{"formula": "Al2MgS4", "sg": "R-3m, rhombohedral", "case": "hydrogen interstitial (H_i), defect formation energy minimized over growth conditions", "xc": "r2SCAN+rVV10 with HSE06 band edges", "defect formation energy at the valence band maximum (q = +1) [eV]": 0.05, "defect formation energy at the valence band maximum (q = -1) [eV]": 2.84}
{"formula": "Ca3Sr8Ba3", "sg": "C2/m, monoclinic", "xc": "r²SCAN", "average volume per atom [Å^3/atom]": 56.5}
{"formula": "Zn2Pd5Ni", "sg": "Pbam, orthorhombic", "xc": "r2SCAN with spin–orbit coupling", "spin magnetisation [T]": 0.17}
{"formula": "Ga2CoFe5", "sg": "Pbam, orthorhombic", "xc": "r²SCAN", "K0 [GPa]": 163}
{"formula": "Nb3Ru4Ga", "sg": "R-3m", "xc": "r²SCAN", "average volume of niobium atoms by Bader partitioning [Å3]": 12.9, "average volume of ruthenium atoms by Bader partitioning [Å3]": 17.6, "average volume of gallium atoms by Bader partitioning [Å3]": 12.1}
{"formula": "IrYSi3", "sg": "I4mm, tetragonal", "xc": "GGA-PBEsol", "average volume per atom [Å^3/atom]": 16.8}
{"formula": "C6H9AsO6", "sg": "R3c, rhombohedral", "xc": "r2SCAN+rVV10 shifted to the HSE06 gap", "long-wavelength refractive index": 1.62, "ε∞": 2.62, "589 nm refractive index": 1.64, "static electronic birefringence": 0.059, "Δn at 589 nm": 0.065, "Abbe value": 47}
{"formula": "MoS2", "sg": "R-3m", "case": "on the lattice of HfS2", "xc": "r2SCAN+rVV10", "N(E) within ~0.2 eV of EF [states/eV per atom]": 0.716, "⟨vF⟩ [10⁵ m/s]": 2.093, "spin polarization around the Fermi energy [%]": 99.96, "largest local spin magnetic moment μ_spin [Bohr magnetons]": 1.718}
{"formula": "TiPaLiSe4", "sg": "Imma, orthorhombic", "xc": "r2SCAN+rVV10", "EF-referenced center of mass of the occupied Se 4p partial DOS [eV]": -3.41}
{"formula": "GaCuLa (10-10) surface", "sg": "P-62m, hexagonal", "case": "film thickness 18.2 Å", "xc": "GGA-PBEsol", "workfunction [eV]": 2.81}
{"formula": "CuAg2P4O12", "sg": "C2/c, monoclinic", "xc": "r2SCAN and HSE06", "ε∞": 2.79, "ε_ionic": 5.05, "RI": 1.67, "linear birefringence": 0.021, "reflectance R (hν < Eg)": 0.063, "αe [Å³ per formula unit]": 21.7}
{"formula": "SnPbK4Ge2", "sg": "I-4, tetragonal", "xc": "r2SCAN+rVV10", "heat of formation [eV per atom]": -0.32}
{"formula": "Y3Si4 (010) surface", "sg": "Cmcm, orthorhombic", "case": "terminated by 2 Si over Y", "xc": "r²SCAN", "workfunction [eV]": 3.52}
{"formula": "C2H10AlN", "sg": "P21/c, monoclinic", "xc": "r2SCAN+rVV10", "shortest N–H distance [Å]": 1.03, "shortest H–C distance [Å]": 1.09, "shortest H–Al distance [Å]": 1.61}
{"formula": "HgSn2Pb2Te5", "sg": "P1, triclinic", "xc": "HSE", "theoretical band gap [eV]": 0.00}
{"formula": "Sn5Se3Te2", "sg": "Immm, orthorhombic", "xc": "WC", "remark": "without LO-TO splitting", "highest Γ-point phonon frequency [cm⁻¹]": 146}
{"formula": "PuPbLiO5", "sg": "C2/c, monoclinic", "xc": "r²SCAN", "net magnetization [μ_B/atom]": 0.00}
{"formula": "CuAl2-type In2Ag", "xc": "HSE12s", "theoretical band gap [eV]": 0.00, "lab value": "band gap 0 eV (C16, a metal, no gap)"}
{"formula": "Al2Be2CsSbTe4", "sg": "C222, orthorhombic", "xc": "HSE06+D3", "heat of formation [eV per atom]": -0.40}
{"formula": "TbCeSe2S", "sg": "Cmcm, orthorhombic", "xc": "r2SCAN+rVV10", "3p orbital population per S atom (occupied states)": 4.6, "barycentre of the filled part of the S 3p band referenced to the valence band edge Ev [eV]": -3.22}
{"formula": "InAlS2", "sg": "R-3m, rhombohedral", "xc": "HSE", "average volume per atom [Å^3/atom]": 20.4}
{"formula": "Ba3Ag4Ge2", "sg": "C2/m", "xc": "r²SCAN", "stiffness coefficient c11 [GPa]": 64.8, "stiffness coefficient c12 [GPa]": 29.6, "stiffness coefficient c13 [GPa]": 26.6, "stiffness coefficient c22 [GPa]": 80.8, "stiffness coefficient c23 [GPa]": 30.7, "stiffness coefficient c33 [GPa]": 68.3}
{"formula": "SnCu2SrSb2", "sg": "P-3m1, trigonal", "xc": "r²SCAN", "average volume per atom [Å^3/atom]": 24.8}
{"formula": "Sc4AgZn2Al", "sg": "R-3m", "xc": "r²SCAN", "a-axis lattice constant [Å]": 4.763, "unit cell dimension c [Å]": 23.34, "density [g/cm3]": 4.839, "average nearest-neighbor distance [Å]": 2.901, "min. internuclear distance [Å]": 2.888}